DFT results

| Compound | Functional | Volume change on forming from the elements [%] | Heat of formation [eV/atom] | Energy above competing phases [eV/atom] |
|---|---|---|---|---|
| PtAl (Pt → Ni substitution at 1 of 12 Pt sites) | r2SCAN | -6.94 | -1.07 | 0.0044 |
| Cu6Sn5 with Co on 4 of 12 Cu sites and Al on 1 of 10 Sn sites | r2SCAN | -7.87 | -0.0516 | 0.036 |